Computed values

## lithium antimony hexafluoride (LiSbF₆) (space group #148), H interstitial
r²SCAN with HSE06 band edges results
transition level ε(+/0) measured from the VBM: 5.88 eV
transition level ε(+/0) measured down from the CBM: 1.88 eV
transition level ε(0/-) measured from the VBM: 6.33 eV
transition level ε(0/-) measured down from the CBM: 1.43 eV